Crystal, Symmetry, Method, Result
InGaAs2, "Cm, monoclinic", PET-MAD-S 1.6 (machine-learned potential), cell volume 205.2 Å³; number of formula units Z 2; volume per atom 25.66 Å³
cubic perovskite NdAlO3, Pm-3m, GGA-PBE, cell volume 53.22 Å³; number of formula units Z 1
LiOsO2(OH)2, "Fdd2, orthorhombic", r²SCAN, cell volume (64 atoms) 524.8 Å³
perovskite cesium cadmium fluoride, -, r2SCAN0, cell volume (Z = 1) 88.40 Å³; volume per atom 17.68 Å³